{"compound": "Pd4YLu5", "space_group": "P4/mmm, #123", "method": "r²SCAN", "maximum phonon frequency ω_max at the Gamma point (no NAC) [1/cm]": 139, "lowest optical phonon frequency [1/cm]": 31, "in-phase vibration frequency of Y and its periodic replicas [1/cm]": 77}
{"compound": "Nb3Os2CuSn3", "space_group": "P-62m", "method": "r²SCAN", "bulk modulus B_0 [GPa]": 189}
{"compound": "Cs2GeF6", "space_group": "Fm-3m, #225", "method": "PBE0@PBE", "computed minimum direct band gap [eV]": 9.443}
{"compound": "ordered KTe0.5S1.5", "space_group": "Cc, #9", "method": "HSEsol", "computed bandgap [eV]": 3.31}